{"formula": "GeTaSe4", "sg": "C2/m", "xc": "r2SCAN+rVV10", "centre-to-centre layer separation in the crystal [angstrom]": 6.03, "minimum interlayer atom–atom distance [angstrom]": 3.64}